With HSE06 + SOC, we obtain for holes in CaTe2O5 (P21/c) a S (600 K, doping 1e+18 cm⁻³) of 745 uV/K, a S (600 K, doping 1e+19 cm⁻³) of 546 uV/K, a S (600 K, doping 1e+20 cm⁻³) of 349 uV/K and a S (600 K, doping 1e+21 cm⁻³) of 156 uV/K.
Calculations on Ba_K in Br₄KTm (C2/c) with the study of a defect in HSE06 (with r2SCAN+rVV10's lattice and size correction) (remark: 4f levels left out) yield a HSE06 acceptor ionisation energy of the defect, measured from the top of the valence band of 5.10 eV, a HSE06 energy separation between the deepest defect level and the nearest band edge of 0.70 eV and a HSE06 dopant donor ionization energy EC − ED of 0.70 eV.
With r2SCAN+rVV10 and r2SCAN, we obtain for Ag₂BaSe₃SnTe (P1) (remark: signs depend on the cell's orientation) a piezoelectric coefficient e11 of 0.35 C/m², a piezoelectric coefficient e12 of -0.04 C/m², a piezoelectric coefficient e13 of 0.05 C/m², a piezoelectric coefficient e14 of -0.05 C/m², a piezoelectric coefficient e15 of -0.06 C/m² and a piezoelectric coefficient e16 of -0.06 C/m².
Calculations on CsRuCl6 (R-3m) with r2SCAN+rVV10 shifted to the HSE06 gap yield an ordinary refractive index at 589 nm of 3.91 and a refractive index at 589 nm for light polarized along c of 3.58.
Calculations on MnP-type SV(110) surface (6.9 Å thick layer) with r²SCAN yield an average nearest-neighbor distance ⟨dNN⟩ of 2.262 Å, a film thickness t from the outermost nuclear positions of 7.134 Å and a minimum distance between any two atoms of 2.201 Å.
Calculations on Li3PbBi3ZnCl16 (P2) with an optimally tuned hybrid with spin-orbit coupling yield a calculated bandgap of 4.28 eV.
With r2SCAN+U, we obtain for Fe₃O₁₄P₄Sr (P2₁/c) (remark: without LO-TO splitting) an ω_max(Γ) of 1212 cm-1.
With r2SCAN+rVV10, we obtain for C₁₂H₆Li₂O₄ (P2₁/c) a modulus of elasticity in shear of 15.1 GPa, a Young modulus of 39.5 GPa, a Poisson ratio (ν) of 0.31, a mass per unit volume of 1.69 g/cc, an inverse volume compressibility of 20.0 GPa and a universal anisotropy index (5G_V/GR + KV/KR − 6) of 6.8.
With r2SCAN + SOC, we obtain for mobile electrons in AgP₂ScSe₆ (P-31c) a maximum S²σ/τ at 300 K of 14 ×10¹⁰ W/(m K² s), a maximum S²σ/τ at 600 K of 20 ×10¹⁰ W/(m K² s) and a maximum S²σ/τ at 900 K of 20 ×10¹⁰ W/(m K² s).
With r²SCAN, we obtain for GaLaO₆Te (P-31c) an in-plane electron effective mass m*ab of 0.57 m_0 and an electron mass parallel to the c-axis of 0.75 m_0.
With LDA, we obtain for Al₂O₆Zn₃ (R3m) (remark: doubtful: it includes the strain energy of another functional's geometry) a ΔHf of -2.45 eV/atom.
With LDA+U, we obtain for LaYNi2O5 (Pm) a calculated bandgap of 2.37 eV.